Computed values

Crystal & Symmetry & observed & Theory & Result \\
\hline
Na2C2O5 & Amm2 & - & HSE06 & calculated minimum direct band gap 6.23 eV; density 2.26 g/cm3 \\
RuPo$_{2}$ & Pa-3, #205 & - & HSE06 & calculated minimum direct band gap 0.84 eV \\
Pb$_{2}$VO$_{2}$F$_{5}$ & P-1, #2 & - & HSE06 & calculated minimum direct band gap 3.95 eV \\
Sb$_{2}$O$_{3}$ & C2/m, #12 & Sb2O3 (orthorhombic, Pccn): optical gap = 3.3 eV & HSE06 & calculated minimum direct band gap 3.92 eV \\
KSrCeSbO$_{6}$ & R3, #146 & - & HSE06 & calculated minimum direct band gap 4.09 eV \\
Sr$_{4}$Al$_{2}$Ti$_{2}$O$_{11}$ & I4/mmm, #139 & - & r2SCAN & calculated minimum direct band gap 2.63 eV \\
ZnBe$_{2}$MoN$_{4}$ & I-4, #82 & - & HSE06 & calculated minimum direct band gap 3.29 eV \\
Tc4O11F6 & P-1 & - & HSE06 & calculated minimum direct band gap 3.08 eV \\